Calculated properties

| formula | symmetry | method | exothermicity of the reaction with Mg(s) [eV per Mg atom] | first-step mass gain due to Mg uptake [%] |
|---|---|---|---|---|
| Mn$_2$MgO$_4$ | I4$_1$/amd | r2SCAN+rVV10 | 3.52 | 4.3 |